Simulation summary

When AsNaS2 [P21/c] is calculated with r2SCAN+rVV10, the total magnetic moment per formula unit is 0.00 μB.

When CaCr2P2 [I4/mmm] is calculated with r²SCAN, the net magnetic moment is 0.00 μB per formula unit.

We ran r²SCAN on GdO3Sc [P63/mmc] and found that its magnetic moment per formula unit is 0.00 μB.

When calcite-type AlBO3 [R-3c] is calculated with r2SCANh, the net magnetisation is 0.00 μB per formula unit.

We ran r2SCAN+U on Ba2CuF14Mn2Zn [C2/c] and found that its total magnetization per formula unit is 7.0 μ_B.

When NiPd4Rh [C2/m] is calculated with r²SCAN, the net moment per formula unit is 3.53 μB.

We ran WC on MnTe [Cmc21] and found that its total magnetic moment per formula unit is 0.00 μB.

We ran PBEsol on C10Ca3CrFe4Lu2 [Amm2] and found that its total magnetic moment is 0.00 μB/formula unit.

We ran r²SCAN on Sc31InO32(O2)16 [Cm] and found that its net magnetic moment is 0.00 μB/formula unit.

We ran rVV10 on Co3GeHf3Si2 [P-6] (remark: another spin order may be lower) and found that its total magnetic moment is 0.75 μB per formula unit.

When Mn2FePb3 [Cmmm] is calculated with PBEsol, the net moment is 6.41 μB/formula unit.

When Cu4Se3Tl [P4/mmm] is calculated with PBEsol, the total magnetic moment per formula unit is 0.00 μB.

We ran HSE12 on VZnCd2Sn3 [C2/m] (remark: not the ground state) and found that its total magnetization per formula unit is 2.99 μ_B.

We ran HSEsol on Mg3Te4Zn [I-42m] and found that its total magnetic moment is 0.00 μB/formula unit.

When AgCr2N [Pmmn] is calculated with HSE12 (remark: not the ground state), the net magnetisation is 5.58 μB per formula unit.

When Au3Sc2 [I4/mmm] is calculated with r²SCAN, the magnetic moment is 0.00 μB per formula unit.